Simulation summary

Within r²SCAN with HSE06 band edges, Cl on O's site in BaWO4 (P21/c) (site 4e at 0.14 0.75 0.71) (remark: further charges may be stable) is found to have a zero phonon line (hole capture at charge 0) of 3.86 eV, a relaxation energy (hole capture at charge 0) of 1.02 eV, a mean phonon energy (hole capture at charge 0) of 71 meV, a lower bound on the Huang Rhys factor (hole capture at charge 0) of 14.3, a classical barrier to nonradiative capture (hole capture at charge 0) of 1.99 eV and an emission peak if radiative (hole capture at charge 0) of 2.84 eV. Within r²SCAN+rVV10 with HSE06 band edges, the O_{Cl} defect in C3H4BN2Cl3 (P-1, triclinic) (site 2i at 0.26 0.25 0.94) is found to have a zero phonon line (electron capture at charge 0) of 4.36 eV, a relaxation energy (electron capture at charge 0) of 1.98 eV, a mean phonon energy (electron capture at charge 0) of 67 meV, a classical barrier to nonradiative capture (electron capture at charge 0) of 0.72 eV, an emission peak if radiative (electron capture at charge 0) of 2.38 eV and an emission width at 300 K (electron capture at charge 0) of 0.92 eV. The Co_{Sr} defect in SrSi7P10 (P1, triclinic) was studied in r²SCAN with HSE06 band edges, where its zero phonon line (hole capture at charge -1) equals 0.91 eV, its relaxation energy (hole capture at charge -1) equals 0.22 eV, its mean phonon energy (hole capture at charge -1) equals 36 meV, its lower bound on the Huang Rhys factor (hole capture at charge -1) equals 6.3, its classical barrier to nonradiative capture (hole capture at charge -1) equals 0.53 eV and its emission peak if radiative (hole capture at charge -1) equals 0.69 eV. Within r²SCAN with HSE06 band edges, O vacancy in Bi2Mg4O9 (P-3c1) (site 12g at 0.03 0.37 0.92) (remark: further charges may be stable) is found to have a zero phonon line (electron capture at charge +2) of 1.68 eV, a relaxation energy (electron capture at charge +2) of 0.89 eV, a mean phonon energy (electron capture at charge +2) of 49 meV, a lower bound on the Huang Rhys factor (electron capture at charge +2) of 18.4, a classical barrier to nonradiative capture (electron capture at charge +2) of 0.17 eV and an emission peak if radiative (electron capture at charge +2) of 0.79 eV. Sb on Ge's site in CaGeSiO5 (C2/c) was studied in r²SCAN with HSE06 band edges, where its zero phonon line (hole capture at charge -1) equals 4.26 eV, its relaxation energy (hole capture at charge -1) equals 1.56 eV, its mean phonon energy (hole capture at charge -1) equals 64 meV, its lower bound on the Huang Rhys factor (hole capture at charge -1) equals 24.3 and its emission peak if radiative (hole capture at charge -1) equals 2.69 eV. The Mg_{Ba} defect in Ba2MgC6O6N6 (R-3, rhombohedral) was studied in r²SCAN with HSE06 band edges, where its zero phonon line (electron capture at charge +1) equals 4.57 eV, its relaxation energy (electron capture at charge +1) equals 1.05 eV, its mean phonon energy (electron capture at charge +1) equals 124 meV, its classical barrier to nonradiative capture (electron capture at charge +1) equals 2.97 eV, its emission peak if radiative (electron capture at charge +1) equals 3.53 eV and its emission width at 300 K (electron capture at charge +1) equals 0.85 eV. The O_{Br} defect in LiCaYBr6 (P-31c, trigonal) was studied in r²SCAN+rVV10 with HSE06 band edges, where its zero phonon line (electron capture at charge 0) equals 3.89 eV, its relaxation energy (electron capture at charge 0) equals 1.28 eV, its mean phonon energy (electron capture at charge 0) equals 32 meV, its lower bound on the Huang Rhys factor (electron capture at charge 0) equals 40.0, its classical barrier to nonradiative capture (electron capture at charge 0) equals 1.34 eV and its emission peak if radiative (electron capture at charge 0) equals 2.61 eV. The Mn_{Mo} defect in 2H-MoS2 (P6_3/mmc, hexagonal) was studied in r²SCAN+rVV10 with HSE06 band edges, where its zero phonon line (hole capture at charge -1) equals 0.83 eV, its relaxation energy (hole capture at charge -1) equals 0.08 eV, its emission peak if radiative (hole capture at charge -1) equals 0.75 eV and its emission width at 300 K (hole capture at charge -1) equals 0.15 eV. Within r²SCAN with HSE06 band edges, the Cu_{i} defect in SrCu2O4 (I4_1/a, tetragonal) (remark: further charges may be stable) is found to have a zero phonon line (hole capture at charge +1) of 1.23 eV, a relaxation energy (hole capture at charge +1) of 0.15 eV, a mean phonon energy (hole capture at charge +1) of 47 meV, a lower bound on the Huang Rhys factor (hole capture at charge +1) of 3.3, a classical barrier to nonradiative capture (hole capture at charge +1) of 1.92 eV and an emission peak if radiative (hole capture at charge +1) of 1.08 eV. The O_{Br} defect in Mg2BrCl3 (R-3m, rhombohedral) was studied in r²SCAN+rVV10 with HSE06 band edges, where its zero phonon line (electron capture at charge 0) equals 4.55 eV, its relaxation energy (electron capture at charge 0) equals 1.16 eV, its mean phonon energy (electron capture at charge 0) equals 41 meV, its lower bound on the Huang Rhys factor (electron capture at charge 0) equals 28.1, its classical barrier to nonradiative capture (electron capture at charge 0) equals 2.49 eV and its emission peak if radiative (electron capture at charge 0) equals 3.40 eV. The V_{Ge} defect in Ge5Si11 (Cm, monoclinic) (site 2a at 0.87 0 0.06) was studied in r²SCAN with HSE06 band edges, where its zero phonon line (hole capture at charge -1) equals 0.57 eV, its relaxation energy (hole capture at charge -1) equals 0.17 eV, its mean phonon energy (hole capture at charge -1) equals 22 meV, its lower bound on the Huang Rhys factor (hole capture at charge -1) equals 7.5, its classical barrier to nonradiative capture (hole capture at charge -1) equals 0.24 eV and its emission peak if radiative (hole capture at charge -1) equals 0.40 eV. Within r²SCAN with HSE06 band edges, N on O's site in CeHf3O8 (P-1) (site 2i at 0.01 0.48 0.12) is found to have a zero phonon line (electron capture at charge 0) of 2.42 eV.